Simulation summary

Crystal	Space group	Functional	Peak figure of merit with holes at 900 K for the lattice scaled from 300 K
Hg1 Mg1 P4 Si2	#82	derived from AMSET without the carriers' screening of phonons (r2SCAN's bands fitted to HSE06's, with spin-orbit coupling), and from the phonons' Boltzmann equation (r2SCAN)	0.95